Compound  Case  Functional  Lowest optical phonon at the zone centre (negative if imaginary) [cm⁻¹]
NaCl-type ZnSe  (001) in-plane biaxial strain of +1%  HSE03  -46.16